Calculated properties

AuGa3Ge2Sc3 (P-62m); DFT-PBEsol; unit cell volume (Z = 1): 158.9 Å³
O3SbV (Pnma); r2SCAN+U; unit cell volume: 236.0 Å³; number of formula units Z: 4; volume per atom: 11.80 Å³
TiAs (Fm-3m); DFT (r2SCAN); unit cell volume: 139.0 Å³; number of atoms in the cell: 8
Pb4Pd3Pt (Pm); hybrid DFT (HSE06); unit cell volume (8 atoms): 169.3 Å³